Q: What does r2SCAN give for B$_{2}$Ru$_{3}$Th (20$\bar{2}$1) (space group P6/mmm)?
A: The specific surface energy is 2.14 J/m2.